Simulation summary

amorphous Co64Ta20Hf16 / DFT-r2SCAN (remark: a learned potential made the glass) / harmonic vibrational heat capacity per unit mass at 100 K: 0.156 J/g·K / harmonic vibrational heat capacity per unit mass at 150 K: 0.196 J/g·K / harmonic vibrational heat capacity per unit mass at 200 K: 0.214 J/g·K / harmonic vibrational heat capacity per unit mass at 250 K: 0.224 J/g·K / harmonic vibrational heat capacity per unit mass at 300 K: 0.230 J/g·K / harmonic vibrational heat capacity per unit mass at 400 K: 0.235 J/g·K
monoclinic Sr3(AsO4)2 [P21/c] / DFT-HSE06 / calculated smallest direct band-gap energy Eg,dir: 5.76 eV / calculated band gap including spin-orbit coupling: 5.74 eV
tetragonal CaPd4Zn8 [I4/mmm] / DFT-r2SCAN / ħω_p: 6.23 eV / square root of the mean-square Fermi velocity: 7.95 ×10⁵ m/s / figure of merit ρ0λ: 10.8 ×10⁻¹⁶ Ω m² / lowest plasma frequency ωp: 4.32 eV / maximum plasma frequency: 7.00 eV / product of bulk resistivity and mean free path (ρ0λ) along the optimal axis: 8.70 ×10⁻¹⁶ Ω m²
tetragonal Ca2TiPt4Ge3 [P-4m2] / DFT-r2SCAN / Ca 3d contribution to N(EF) in states per eV per Ca atom: 0.29 / Ti 3d contribution to N(EF) in states per eV per Ti atom: 1.28 / Pt 5d contribution to N(EF) in states per eV per Pt atom: 0.32 / Ge 4s contribution to N(EF) in states per eV per Ge atom: 0.037 / Ge 4p contribution to N(EF) in states per eV per Ge atom: 0.42
monoclinic Ta2NiTe6 [C2/m] / r²SCAN+rVV10 / average imaginary part of the interband relative permittivity (800–2500 nm): 12
YBiV2O8 [I-4m2], holes / r²SCAN+SOC / Seebeck coefficient (1e+18 cm⁻³ doping, 900 K): 733 uV/K / Seebeck coefficient (1e+19 cm⁻³ doping, 900 K): 534 uV/K / Seebeck coefficient (1e+20 cm⁻³ doping, 900 K): 337 uV/K / Seebeck coefficient (1e+21 cm⁻³ doping, 900 K): 148 uV/K
rhombohedral UAs [R-3m] / DFT-PBEsol / λep (minority spin): 0.21 / transport EPC parameter in the minority spin channel: 0.21
rhombohedral KLiTlSb [R3m] / WC / calculated smallest valence-to-conduction band gap at the same k-point: 1.039 eV